Computed values

At the DFT (LDA) level, Ca₆Si₂SO (space group #12) shows a unit cell volume (Z = 2) of 455.9 Å³ and a volume per atom of 22.80 Å³.
According to LAK, CdSnTeO6 (space group P312) has a unit cell volume of 118.5 Å³, a number of formula units Z of 1 and a volume per atom of 13.17 Å³.
At the DFT-r2SCAN level, Heusler Co₂MnSi (space group #225) shows a volume of the conventional unit cell (Z = 4) of 175.7 Å³.
According to HSE06+D3, TaNi3 (space group P21/m) has a unit cell volume of 183.5 Å³ and a number of formula units Z of 4.
According to DFT-PBEsol, Cs₂AcLaS₃O (space group #6) has a unit-cell volume of 245.4 Å³ and a number of atoms in the cell of 8.
At the PET-OMat-S (machine-learned potential) level, palmierite-type Sr₃V₂O₈ shows a unit cell volume (hexagonal axes, Z = 3) of 574.3 Å³.
According to r2SCAN+U, CrVCl₄ (chromium vanadium chloride) (space group #15) has a unit-cell volume (Z = 4) of 556.1 Å³ and a volume per atom of 23.17 Å³.
At the DFT-PBEsol level, Au3Li (space group Pm-3m) shows a conventional cell volume of 64.42 Å³ and a number of formula units Z of 1.
At the r2SCAN+D3(BJ) level, InGaSe₂ (indium gallium selenide) (space group #160) shows a cell volume V (hexagonal axes, 24 atoms) of 646.7 Å³ and a volume per atom of 26.95 Å³.
At the MACE-MPA-0 (machine-learned potential) level, BaHfAs₂O₈ (space group #12) shows a cell volume of 401.3 Å³, a number of atoms in the cell of 24 and a volume per atom of 16.72 Å³.
At the DFT-PBE level, CSi3O8 (space group C2/m) shows a unit cell volume of 193.3 Å³ and a number of atoms in the cell of 24.
According to DFT-PBEsol, Ti₂VCu intermetallic (space group #131) has a conventional cell volume of 112.2 Å³, a number of formula units Z of 2 and a volume per atom of 14.03 Å³.
At the DFT-r2SCAN level, HfTaAl₆ intermetallic (space group #107) shows a unit cell volume of 259.8 Å³ and a number of atoms in the cell of 16.
According to DFT-PBEsol, Fr₂CsBiH₂F₄ (space group #139) has a volume of the unit cell (20 atoms) of 505.0 Å³.
At the HSE03+SOC level, InGa₃Al₃As₇ (indium gallium aluminum arsenide) (space group #160) shows a volume of the conventional unit cell (hexagonal axes, Z = 3) of 998.8 Å³.
According to DFT-HSE06, CsRbAuCl (space group R3m) has a unit cell volume (hexagonal axes, Z = 3) of 529.0 Å³.
According to DFT-r2SCAN, Sr3Rh2Zn4 (space group C2/m) has a volume of the conventional unit cell (Z = 2) of 427.5 Å³.
According to DFT-r2SCAN, Sm₂MnN₂ (samarium manganese nitride) (space group #139) has a unit cell volume (10 atoms) of 162.4 Å³.
According to HISS+SOC, CdHg2Zn2Te5 (space group R3m) has a unit cell volume (hexagonal axes) of 960.1 Å³ and a number of formula units Z of 3.
At the DFT (LDA) level, BaCuGe₃ (barium copper germanide) (space group #107) shows a volume of the conventional unit cell of 200.6 Å³ and a number of formula units Z of 2.
At the r2SCAN+rVV10 level, MgHgTe₂ (magnesium mercury telluride) (space group #160) shows a cell volume V (hexagonal axes, 12 atoms) of 408.5 Å³ and a volume per atom of 34.04 Å³.
At the DFT (LDA) level, BeCd₃TeSe₃ (space group #160) shows a unit-cell volume (hexagonal axes, Z = 3) of 606.0 Å³.
At the DFT-r2SCAN level, ZnMnSeS (space group #160) shows a conventional cell volume (hexagonal axes, 12 atoms) of 265.9 Å³.
At the DFT-PBEsol level, Eu₂Mg₄AgAu intermetallic (space group #38) shows a unit cell volume of 386.0 Å³ and a number of formula units Z of 2.
At the r2SCAN+D4 level, U2RhBi2 (space group Pn-3m) shows a unit cell volume of 286.7 Å³ and a number of formula units Z of 2.
According to EAM (force field), CuNiAl3 (space group P3m1) has a volume of the conventional unit cell (5 atoms) of 79.31 Å³ and a volume per atom of 15.86 Å³.
According to DFT-HSE06, cubic RbPbBr₃ has a cell volume of 209.7 Å³ and a number of atoms in the cell of 5.
At the SevenNet-l3i5 (machine-learned potential) level, Pt (space group Fm-3m) shows a volume of the unit cell (4 atoms) of 62.90 Å³.
According to DFT-r2SCAN, VNiC (space group P-3) has a cell volume (72 atoms) of 711.4 Å³.
According to r2SCAN+rVV10, Ag₄AlGa intermetallic (space group #150) has a volume of the conventional unit cell of 293.9 Å³, a number of atoms in the cell of 18 and a volume per atom of 16.33 Å³.
According to PBEsol+D3, wurtzite CdO (space group #186) has a cell volume (4 atoms) of 64.55 Å³.
At the rev-vdW-DF2 level, SnTiSSe3 (space group Pm) shows a conventional cell volume (Z = 1) of 142.3 Å³.